Ag$_{2}$GaAlO$_{4}$ (10-10) in No. 164 by r2SCAN+rVV10 => surface semilocal EA 4.37 eV, surface ionisation potential from a semi-local functional 5.87 eV